Simulation summary

We ran G0W0@r²SCAN, with spin-orbit coupling where it matters, averaged at 300 K, over all directions on zirconium(IV) oxide (ZrO2) in P4_2/nmc and found that its mean hole mass by G0W0 is 1.83 mₑ.